Calculations on SnSi₃CGe₃ in Amm2 with HSE06 hybrid DFT yield a volume of the unit cell (16 atoms) of 299.6 Å³.
With rSCAN, we obtain for GaAlCu₂Se₄ in I4̄ a volume of the unit cell of 347.2 Å³ and a number of atoms in the cell of 16.
Calculations on Pb4Ta2O9 in P-3m1 with MACE-MPA-0 (machine-learned potential) yield a volume of the unit cell (Z = 1) of 245.5 Å³ and a volume per atom of 16.37 Å³.
With SevenNet-l3i5 (machine-learned potential), we obtain for Cr₂Ti₂C₃N in R3̄m a volume of the unit cell (hexagonal axes) of 219.8 Å³ and a number of atoms in the cell of 24.
Calculations on IrAu3Zn4 in R3 with r2SCAN meta-GGA yield a volume of the unit cell (hexagonal axes) of 370.3 Å³ and a number of formula units Z of 3.
With GGA-PBEsol, we obtain for Al₅AgIrY in C2/m a volume of the unit cell of 574.3 Å³ and a number of formula units Z of 4.
With GGA-PBEsol, we obtain for CeB₆ in Pm3̄m a volume of the unit cell of 68.43 Å³ and a number of atoms in the cell of 7.
Calculations on NbTi₂AlSr₄O₁₂ in I4/mmm with r2SCAN+rVV10 yield a volume of the unit cell of 472.0 Å³, a number of formula units Z of 2 and a volume per atom of 11.80 Å³.
With DFT-LDA, we obtain for WC in Fm3̄m a volume of the unit cell of 81.25 Å³ and a number of formula units Z of 4.
With RPBE, we obtain for antifluorite K2Se in Fm-3m a volume of the unit cell of 496.1 Å³ and a number of formula units Z of 4.
Calculations on ScOF in I-4m2 with HSE06 hybrid DFT yield a volume of the unit cell (Z = 4) of 167.6 Å³.
Calculations on ordered WS₀.₅Se₁.₅ in Pmn2₁ with PET-OMAD-S+D3(BJ) (machine-learned potential) yield a volume of the unit cell (12 atoms) of 219.6 Å³.
With r2SCAN+rVV10, we obtain for AgC₄N₃ in Ima2 a volume of the unit cell (32 atoms) of 474.9 Å³ and a volume per atom of 14.84 Å³.
With HSEsol, we obtain for Ni₁₀Mg₂As₃P in C2 a volume of the unit cell (32 atoms) of 400.6 Å³ and a volume per atom of 12.52 Å³.
With r2SCAN meta-GGA, we obtain for TiK₂TeO₆ in Amm2 a volume of the unit cell (Z = 2) of 246.8 Å³ and a volume per atom of 12.34 Å³.
With vdW-DF-cx, we obtain for TiSb₂S₅ in P2 a volume of the unit cell (Z = 1) of 212.2 Å³.